{"formula": "NiPaU2S5", "sg": "Cmc21", "xc": "DFT-r2SCAN", "energy above hull [meV/atom]": 40, "cohesive energy [eV/atom]": 5.76, "states at Fermi level [per eV per atom]": 0.28, "unenhanced Sommerfeld coefficient [mJ/(mol K²)]": 5.85, "density [g/cm³]": 8.30, "formation energy with spin-orbit coupling [eV/atom]": -1.660}